We ran DFT (r2SCAN) on GaAl3SbPAs2 (#38) and found that its volume of the conventional unit cell is 379.7 Å³, its number of formula units Z is 2 and its volume per atom is 23.73 Å³.